Calculated properties

Al5MoO9 in P-3, No. 147; r2SCAN; mass of Ni taken up in step 1 relative to initial sample mass: 11.7 %